formula & space group & experimental value & theory & result \\
\hline
tetragonal sodium uranium chloride Na₂UCl₆ & P4₂/mnm, No. 136 & - & r2SCAN+U & energy above hull 0.0 meV/atom; density 3.19 g/cm³ \\
amblygonite (LiAl(PO$_4$)F) & - & density = 3.11 g/cm³ (amblygonite, measured specific gravity, natural mineral) & r2SCAN & energy above hull 0.0 meV/atom; cohesive energy 5.57 eV/atom; density 3.11 g/cm³ \\
Ca$_2$IrO$_4$ & Pbca, No. 61 & - & r2SCAN & energy above hull 51 meV/atom; cohesive energy 5.47 eV/atom; density 6.33 g/cm³; formation energy with spin-orbit coupling -2.260 eV/atom \\
TlMnPaSe$_4$ & P2$_1$/m, No. 11 & - & r2SCAN+rVV10 & energy above hull 60 meV/atom; cohesive energy 4.42 eV/atom; density 7.08 g/cm³; formation energy with spin-orbit coupling -1.055 eV/atom \\
Ba$_2$Br$_3$Cl & Pn$\bar{3}$m, No. 224 & - & r2SCAN+rVV10 & energy above hull 52 meV/atom; cohesive energy 4.34 eV/atom; density 4.19 g/cm³ \\
Fr$_2$GeS$_4$ & C2/m, No. 12 & - & r2SCAN+rVV10 & energy above hull 0.0 meV/atom; density 4.64 g/cm³; formation energy with spin-orbit coupling -0.975 eV/atom \\
(C2H6OS)(CHBr3) & Cc & - & r2SCAN+rVV10 & energy above hull 209 meV/atom; cohesive energy 3.51 eV/atom; density 2.57 g/cm³ \\
CaCr$_2$O(PO$_4$)$_2$ & Pnma, No. 62 & - & r2SCAN+U & energy above hull 0.0 meV/atom; density 3.57 g/cm³ \\
RbHCl$_2$ & R$\bar{3}$m, No. 166 & - & r2SCAN+rVV10 & energy above hull 63 meV/atom; cohesive energy 2.89 eV/atom; density 1.93 g/cm³ \\
CmClF$_2$ & Cmcm, No. 63 & - & r2SCAN & energy above hull 0.0 meV/atom; cohesive energy 5.41 eV/atom; density 7.72 g/cm³; net moment 7 μB per formula unit; formation energy with spin-orbit coupling -3.675 eV/atom \\
Ag$_2$HfBr$_6$ & R$\bar{3}$, No. 148 & - & r2SCAN+rVV10 & energy above hull 5 meV/atom; cohesive energy 3.50 eV/atom; density 5.79 g/cm³; formation energy with spin-orbit coupling -1.055 eV/atom \\
Ge3O4 & P42/mbc & - & r2SCAN & energy above hull 100 meV/atom; cohesive energy 4.74 eV/atom; density 5.13 g/cm³ \\
TlInAl$_2$Br$_8$ & R$\bar{3}$, No. 148 & - & r2SCAN+rVV10 & energy above hull 15 meV/atom; cohesive energy 3.18 eV/atom; density 4.24 g/cm³; formation energy with spin-orbit coupling -1.127 eV/atom \\
FrRb$_2$Au$_3$Sb$_2$ & R$\bar{3}$m, No. 166 & - & r2SCAN+rVV10 & energy above hull 0.0 meV/atom; density 7.61 g/cm³; formation energy with spin-orbit coupling -0.515 eV/atom \\
C$_{26}$H$_{26}$Cu$_2$N$_8$O$_8$ & P$\bar{1}$, No. 2 & - & r2SCAN+rVV10 & energy above hull 218 meV/atom; cohesive energy 4.97 eV/atom; density 1.70 g/cm³ \\
KTl2In3Br6 & C2/m & - & r2SCAN+rVV10 & energy above hull 44 meV/atom; cohesive energy 2.85 eV/atom; density 5.24 g/cm³; formation energy with spin-orbit coupling -0.942 eV/atom \\